DFT results

1. LaPbO in P4/nmm: r2SCAN+rVV10 volume per atom 23.9 Å^3/atom
2. hexagonal Be1 P2 Zr2 in No. 194, spin-orbit: if heavy: r²SCAN ρph(300 K) along the best-conducting direction (r2SCAN, SOC-corrected where applicable) 24.71 μΩ cm, ratio of worst-direction to best-direction resistivity in r2SCAN, after any SOC correction 1.88, Ziman resistivity ρe-ph at T = 77 K 3.47 μΩ cm, d ln ρe-ph/dT at T = 300 K (r2SCAN, SOC-corrected where applicable) 0.396 % per K, r2SCAN Drude scattering time τ of electrons at 300 K, including any SOC correction 14.2 fs, Drude plasma frequency from r2SCAN, SOC-corrected where applicable 3.44 eV
3. monoclinic La4 N2 S1 Te2 in No. 12: r2SCAN+rVV10 effective hole mass along a direction tilted 7° from the normal to the b–c plane 0.31 m0, hole band mass in a direction inclined at 7° to [001] 0.88 m0, hole effective mass along b 4.7 m0
4. vertical HfSe2/WS2 heterostructure of monolayers: r2SCAN+rVV10 with HSE06 band edges conduction band offset ΔEc (positive if lower in WS2) -0.930 eV